* Gd$_3$SbO$_7$ [Cmcm, no. 63]: PBE+U magnetic moment 0.00 μB/formula unit
* Zr$_3$SnO$_8$ [P$\bar{4}$3m, no. 215]: GGA-PBEsol magnetic moment per formula unit 0.00 μB